DFT results

| crystal | space group | system | functional | remark | result |
|---|---|---|---|---|---|
| MgLa₂SiO₆ | R3̄, no. 148 | - | r2SCAN meta-GGA | - | hole effective mass (harmonic mean over directions) 1.789 m0 |
| InVO4 | I41/a | +4.5% shear strain between [100] and [001] | DFT (PBEsol) | doubtful | hole effective mass (harmonic mean over directions) 1.857 m0 |
| GaAlS₂Se | Cm, no. 8 | - | rVV10 | - | hole effective mass (harmonic mean over directions) 1.025 m0; isotropic shear modulus μ (Hill approximation) 22.12 GPa; Young's modulus (Voigt–Reuss–Hill average) 55.17 GPa; polycrystalline Poisson's ratio ν (Hill average) 0.247; aggregate compressional wave velocity VP 4.391 km s⁻¹ |
| LiTiRhPb | F4̄3m, no. 216 | - | rSCAN | - | hole effective mass (harmonic mean over directions) 0.862 m0 |
| AlB₃P₃As | Cm, no. 8 | - | GFN1-xTB (tight binding) | - | hole effective mass (harmonic mean over directions) 0.251 m0 |
| La₂CdZnSb₂O₂ | P4̄m2, no. 115 | - | DFT (PBEsol) | - | hole effective mass (harmonic mean over directions) 0.266 m0; isotropic shear modulus μ (Hill approximation) 23.85 GPa; Young's modulus (Voigt–Reuss–Hill average) 63.76 GPa; elastic stiffness c11 143.4 GPa; elastic stiffness c12 37.04 GPa |
| Ba₂Al₂Se₅ | P3̄m1, no. 164 | - | optB88-vdW | doubtful | hole effective mass (harmonic mean over directions) 0.786 m0 |
| Lu₂Sc₂S₄BrCl₃ | Fmm2, no. 42 | - | r2SCAN+D3(BJ) | doubtful | hole effective mass (harmonic mean over directions) 0.678 m0 |
| ZnHg₂S₂Se | Cmc2₁, no. 36 | - | r2SCAN meta-GGA | - | hole effective mass (harmonic mean over directions) 0.186 m0 |
| Cs₂NaCoC₆N₆ | Fm3̄m, no. 225 | (001) biaxial strain, ε = +3.6% | GLLB-SC | doubtful | hole effective mass (harmonic mean over directions) 7.108 m0 |
| AgAuGeO₂ | C2/c, no. 15 | - | mBJ | doubtful | hole effective mass (harmonic mean over directions) 0.552 m0 |
| C6Cl2N2S4 | P21/c | +1.2% biaxial strain in the (001) plane | DFT-LDA | - | hole effective mass (harmonic mean over directions) 3.425 m0 |
| PbHg2ZnTe4 | P3m1 | - | r2SCAN meta-GGA | - | hole effective mass (harmonic mean over directions) 0.221 m0 |
| Hf2TiS4Se2 | P3m1 | - | r2SCAN+D3(BJ) | doubtful: the gap is so narrow that the bands may be inverted | hole effective mass (harmonic mean over directions) 0.314 m0 |
| RbCs₂TeF | P4/mmm, no. 123 | - | DFT (PBEsol) | - | hole effective mass (harmonic mean over directions) 0.530 m0; isotropic shear modulus μ (Hill approximation) 10.87 GPa; Young's modulus (Voigt–Reuss–Hill average) 27.38 GPa; elastic stiffness c11 39.39 GPa; elastic stiffness c12 7.42 GPa |
| MgSnPSb | I2₁2₁2₁, no. 24 | constrained to the MgSnPAs lattice | r2SCAN meta-GGA | - | hole effective mass (harmonic mean over directions) 0.232 m0 |
| LaTeF | P6₃/mmc, no. 194 | - | DFT (PBEsol) | - | hole effective mass (harmonic mean over directions) 0.365 m0; isotropic shear modulus μ (Hill approximation) 41.05 GPa; Young's modulus (Voigt–Reuss–Hill average) 104.2 GPa; elastic stiffness c11 137.5 GPa; elastic stiffness c12 65.02 GPa |
| ordered AlP₀.₂₅As₀.₇₅ | Amm2, no. 38 | - | SCAN | - | hole effective mass (harmonic mean over directions) 0.280 m0 |
| Sr₂SBr₂ | R3̄m, no. 166 | - | rev-vdW-DF2 | - | hole effective mass (harmonic mean over directions) 0.886 m0; isotropic shear modulus μ (Hill approximation) 11.01 GPa; Young's modulus (Voigt–Reuss–Hill average) 27.94 GPa; elastic stiffness c11 49.96 GPa; elastic stiffness c12 13.38 GPa |
| YCuOS | P4/nmm, no. 129 | - | r2SCAN meta-GGA | - | hole effective mass (harmonic mean over directions) 0.888 m0 |
| Cl3F | Cmc21 | - | rev-vdW-DF2 | - | hole effective mass (harmonic mean over directions) 3.205 m0 |
| rhombohedral sulfur | - | at a pressure of 1.5 GPa | r2SCAN meta-GGA | - | hole effective mass (harmonic mean over directions) 2.375 m0 |
| NaCaLaBr6 | P3 | - | r2SCAN meta-GGA | doubtful | hole effective mass (harmonic mean over directions) 2.538 m0 |
| CaF2 | Pnma | - | DFT (PBEsol) | - | hole effective mass (harmonic mean over directions) 2.153 m0 |